Simulation summary

TaPd6Tl [P-6m2] / DFT-PBE / total magnetic moment per atom: 0.00 μB per atom
HgO [Cmcm] / r²SCAN+rVV10 / total magnetic moment per atom: 0.00 μB per atom
RuOF3 [Immm] / DFT-r2SCAN / total magnetic moment per atom: 0.00 μB per atom
Li4ZnAl3 [P-4m2] / DFT-r2SCAN / total magnetic moment per atom: 0.00 μB per atom
NaMnHO [I212121] / DFT-r2SCAN / total magnetic moment per atom: 0.00 μB per atom
K2NaBP2 [Immm] / DFT-r2SCAN / total magnetic moment per atom: 0.00 μB per atom
Sr3Sm2Zr4F28 [I-42m] / PBE0 (remark: 4f moments left out) / total magnetic moment per atom: 0.00 μB per atom
Ni3Ti-type HfPt3 / DFT-PBE / total magnetic moment per atom: 0.00 μB per atom